Ba$_{3}$ZnRu$_{2}$O$_{9}$ [P$\bar{3}$m1] | DFT-r2SCAN | Ba-projected ⟨ω$_{ph}$⟩: 114 cm^-1 | Zn-projected ⟨ω$_{ph}$⟩: 156 cm^-1 | Ru-projected ⟨ω$_{ph}$⟩: 258 cm^-1 | O-projected ⟨ω$_{ph}$⟩: 384 cm^-1
K$_{2}$Cu$_{3}$CoF$_{12}$ [P$\bar{1}$] | r2SCAN+U | VB effective density of states at 300 K: 1e+20 cm⁻³ | separation of the two highest valence bands in the VBM spin channel: 0.97 eV | absolute energy difference between the majority- and minority-spin VBMs: 0.88 eV
LaNb$_{2}$N$_{3}$ [Immm] | DFT-r2SCAN | lanthanum electric field gradient (V$_{zz}$): 4.84 ×10²¹ V/m² | EFG asymmetry (La): 0.47 | absolute value of eQV_zz/h at the lanthanum nucleus: 24.1 MHz | position of the highest-frequency peak in the lanthanum NQR spectrum: 5.05 MHz | niobium electric field gradient (V$_{zz}$): 9.19 ×10²¹ V/m² | EFG asymmetry (Nb): 0.11
olivine-type Mg$_{2}$SnS$_{4}$, $\mathrm{V_{Sn}}$, in the growth environment that most promotes this defect | r2SCAN with HSE06 band edges (remark: further charges may be stable) | formation energy at the VBM for charge state +2: -0.66 eV | formation energy at the VBM for charge state +1: 1.19 eV | formation energy at the VBM for charge state 0: 2.64 eV | formation energy at the VBM for charge state -1: 5.18 eV | formation energy at the VBM for charge state -2: 7.18 eV | formation energy at the VBM for charge state -3: 9.64 eV